Task: estimate the r2SCAN+rVV10 result for In2TeS4 (I4/m, #87).
Answer: conventional cell volume (Z = 2) 357.7 Å³

Task: estimate the PET-OMat-S (machine-learned potential) result for PtPd2ZrSc2 (Immm, #71).
Answer: cell volume V (Z = 2) 229.0 Å³

Task: estimate the r2SCAN result for NiV2B2 (P4/mbm, #127).
Answer: unit cell volume 92.60 Å³ and number of atoms in the cell 10

Q: What does LDA give for MoRu (R-3m)?
A: The cell volume (hexagonal axes, Z = 3) is 84.23 Å³ and the volume per atom is 14.04 Å³.